{"formula": "Mo3Mn", "sg": "Cmmm", "xc": "r2SCAN meta-GGA", "net magnetization [μB/atom]": 0.00}
{"formula": "Mg2PtBi", "sg": "P4/mmm", "xc": "r2SCAN meta-GGA", "spectral width of the hyperbolic regime [eV]": 0.00, "absorptive part ε2 of the interband dielectric function averaged from 800 to 2500 nm": 39}
{"formula": "Ca2CuO3 (dicalcium cuprate)", "sg": "Immm, #71", "xc": "RPA@r²SCAN", "remark": "doubtful: it includes the strain energy of another functional's geometry", "E_f [eV atom⁻¹]": -2.37}
{"formula": "MgAg5", "sg": "R32", "xc": "r2SCAN meta-GGA", "elastic constant C11 [GPa]": 138, "elastic constant C12 [GPa]": 84.6, "elastic constant C13 [GPa]": 58.4, "elastic constant C33 [GPa]": 157, "elastic constant C44 [GPa]": 22.4, "elastic constant C14 [GPa]": 0.1}
{"formula": "NaAgUSe3", "sg": "Cmcm", "xc": "r²SCAN+rVV10", "E_coh [eV atom⁻¹]": 4.22, "calculated density [g/cc]": 6.65}
{"formula": "Ti3AlC2 on SiGe(001)", "xc": "r²SCAN with HSE06 band edges", "remark": "this method failed its lab check", "n-type SBH [eV]": 0.60, "p-type SBH [eV]": 0.44}
{"formula": "SrSe3", "sg": "P-421m", "xc": "r²SCAN+rVV10", "E_f [eV atom⁻¹]": -1.16}
{"formula": "ZrCu2Ga2 intermetallic", "sg": "I4/mmm, #139", "xc": "r2SCAN meta-GGA", "optical absorption per unit volume of a small spherical particle in water between 400 and 700 nm [μm²/μm³]": 18, "optical absorption per unit volume of a small spherical particle in water between 700 and 1350 nm [μm²/μm³]": 7.5}